According to r2SCAN+U, Sr2NiTiO6 (No. 225) has an average Bader charge of Sr of 1.62 e, an average Bader charge of Ni of 1.60 e, an average Bader charge of Ti of 2.33 e and an average Bader charge of O of -1.20 e.
At the r²SCAN level, AlGa3N3As (No. 8) shows a lowest Γ-point phonon frequency excluding acoustic modes (imaginary reported as negative) of 86.19 cm^-1.
According to LDA+U, LiFeF6 (No. 148) (under +5.4% shear between [0001] and [11-20]) (remark: doubtful: it relaxed to a cell whose proportions differ from the given one's by over 8%; without LO-TO splitting) has a highest Γ-point phonon frequency of 689 cm^-1.
According to r²SCAN, BaIrZnAl2 (No. 123) has an EFG tensor eigenvalue V_zz for Ba of 0.36 ×10²¹ V/m², a η_Q(Ba) of 0.00, a Ba quadrupolar coupling magnitude of 2.03 MHz, a highest NQR transition frequency for Ba of 1.02 MHz, an EFG tensor eigenvalue V_zz for Zn of -15.7 ×10²¹ V/m² and a η_Q(Zn) of 0.00.
According to r²SCAN, reidite (zirconium(IV) silicate) (No. 88) has an EFG tensor eigenvalue V_zz for O of 6.31 ×10²¹ V/m², a η_Q(O) of 0.92, an O quadrupolar coupling magnitude of 3.90 MHz and a highest NQR transition frequency for O of 1.05 MHz.
According to HSE06, BaTbAgS3 (No. 12) (remark: 4f levels left out) has a computed energy gap of 1.87 eV.
According to r2SCAN with HSE06 band edges, antisite S on the Zn sublattice (SZn) in defect chalcopyrite zinc gallium sulfide (optimal growth conditions for forming the defect) (remark: further charges may be stable) has a defect formation energy of the -2 charge state for E_F at the valence band edge of 6.25 eV.
According to r2SCAN+U, Zn3Cr4(PO4)6 (No. 2) has a hull distance of 0.0 meV atom⁻¹ and a ρ of 4.05 g/cm^3.